r2SCAN+rVV10 run on PtSr3Ba [No. 36] finished: formation energy relative to the convex hull = 3 meV atom⁻¹, E_coh = 3.27 eV atom⁻¹, electronic density of states at the Fermi level N(E_F) = 0.63 per eV per atom, Sommerfeld parameter γ from the bare DOS at E_F = 7.45 mJ/(mol K²), theoretical density = 4.23 g/cm^3, heat of formation with spin-orbit effects included = -0.407 eV atom⁻¹
r2SCAN+rVV10, harmonic, at constant volume run on BeTe [Pnma] finished: C_V(298 K) from r2SCAN harmonic phonons = 41.6 J/(mol K)
r2SCAN run on Ba3SrTa2O9 [P63/m] finished: phonon entropy S_ph(50 K) = 57 J/(mol K), phonon entropy S_ph(100 K) = 147 J/(mol K), phonon entropy S_ph(200 K) = 297 J/(mol K), phonon entropy S_ph(298 K) = 411 J/(mol K), phonon entropy S_ph(600 K) = 645 J/(mol K), phonon entropy S_ph(1000 K) = 830 J/(mol K)
PBEsol+DMFT run on Ni2RuW [No. 119] finished: electronic specific-heat coefficient γ = 9.136 mJ/(mol K²)
r2SCAN run on Pa2Pu3ZrN6 [C2/m] finished: formation energy relative to the convex hull = 2 meV atom⁻¹, E_coh = 6.51 eV atom⁻¹, electronic density of states at the Fermi level N(E_F) = 0.32 per eV per atom, Sommerfeld parameter γ from the bare DOS at E_F = 9.0 mJ/(mol K²), theoretical density = 12.85 g/cm^3, heat of formation with spin-orbit effects included = -1.778 eV atom⁻¹
a learned potential, harmonic, at constant volume, without any electrons' part, on a structure that the potential relaxed and DFT didn't run on W2HfO8 [No. 12] finished: MLIP harmonic C_V(298 K) = 202 J/(mol K)
r2SCAN+rVV10 run on AgY8Ge3Te4 [No. 166] finished: formation energy relative to the convex hull = 57 meV atom⁻¹, E_coh = 5.03 eV atom⁻¹, electronic density of states at the Fermi level N(E_F) = 0.43 per eV per atom, Sommerfeld parameter γ from the bare DOS at E_F = 16.3 mJ/(mol K²), theoretical density = 5.86 g/cm^3, heat of formation with spin-orbit effects included = -1.267 eV atom⁻¹
r2SCAN run on SnRh2La [No. 194] finished: formation energy relative to the convex hull = 39 meV atom⁻¹, E_coh = 5.28 eV atom⁻¹, electronic density of states at the Fermi level N(E_F) = 0.56 per eV per atom, Sommerfeld parameter γ from the bare DOS at E_F = 5.32 mJ/(mol K²), theoretical density = 9.10 g/cm^3, heat of formation with spin-orbit effects included = -0.759 eV atom⁻¹
r2SCAN run on AgInSe2 [R-3m] finished: phonon entropy S_ph(50 K) = 34.0 J/(mol K), phonon entropy S_ph(100 K) = 82.0 J/(mol K), phonon entropy S_ph(200 K) = 144.4 J/(mol K), phonon entropy S_ph(298 K) = 182.8 J/(mol K), phonon entropy S_ph(600 K) = 251.6 J/(mol K), phonon entropy S_ph(1000 K) = 302.4 J/(mol K)
r2SCAN run on Fe2B3 [No. 194] finished: formation energy relative to the convex hull = 170 meV atom⁻¹, E_coh = 5.62 eV atom⁻¹, electronic density of states at the Fermi level N(E_F) = 0.26 per eV per atom, Sommerfeld parameter γ from the bare DOS at E_F = 3.05 mJ/(mol K²), theoretical density = 6.18 g/cm^3
r2SCAN+rVV10 run on Bi2RhSr6 [No. 189] finished: formation energy relative to the convex hull = 56 meV atom⁻¹, E_coh = 3.17 eV atom⁻¹, electronic density of states at the Fermi level N(E_F) = 0.48 per eV per atom, Sommerfeld parameter γ from the bare DOS at E_F = 10.17 mJ/(mol K²), theoretical density = 5.40 g/cm^3
r2SCAN+rVV10 run on amorphous Sr14.2B12.8Al10.5Si8.2O31.5N22.8 (remark: a learned potential made the glass) finished: S_vib at T = 300 K = 1.98 k_B per atom, zero point energy E_ZP = 95.0 meV atom⁻¹
r2SCAN run on Ga2PdLa [No. 166] finished: formation energy relative to the convex hull = 59 meV atom⁻¹, E_coh = 4.22 eV atom⁻¹, electronic density of states at the Fermi level N(E_F) = 0.46 per eV per atom, Sommerfeld parameter γ from the bare DOS at E_F = 4.36 mJ/(mol K²), theoretical density = 7.45 g/cm^3
r2SCAN run on Tl2Mg2Ba [No. 139] finished: formation energy relative to the convex hull = 0.0 meV atom⁻¹, E_coh = 2.28 eV atom⁻¹, electronic density of states at the Fermi level N(E_F) = 0.45 per eV per atom, Sommerfeld parameter γ from the bare DOS at E_F = 5.30 mJ/(mol K²), theoretical density = 6.54 g/cm^3, heat of formation with spin-orbit effects included = -0.406 eV atom⁻¹
r2SCAN run on CsCdN3O6 [No. 146] finished: constant-volume heat capacity at 50 K = 74 J/(mol K), constant-volume heat capacity at 100 K = 134 J/(mol K), constant-volume heat capacity at 200 K = 177 J/(mol K), constant-volume heat capacity at 298 K = 197 J/(mol K), constant-volume heat capacity at 600 K = 236 J/(mol K), constant-volume heat capacity at 1000 K = 257 J/(mol K)
PBEsol+DMFT run on Ru2CaSrSiGe [No. 99] finished: electronic specific-heat coefficient γ = 4.038 mJ/(mol K²)